First-principles data

## Hf2Zr2Co2In5 (#10)
r²SCAN results
indium 5s occupation number per atom: 1.1
centre of gravity of the occupied In 5s states with respect to the Fermi energy: -5.97 eV
indium 5p occupation number per atom: 2.2
centre of gravity of the occupied In 5p states with respect to the Fermi energy: -2.95 eV